Simulation summary

crystal, space group, case, functional, remark, formation energy (EF = Eg/2) [eV]
CaLaAgTe3, P21/m, "Ag on Ca's site, in the growth that favours it most", r²SCAN+rVV10 with HSE06 band edges, further charges may be stable, 0.62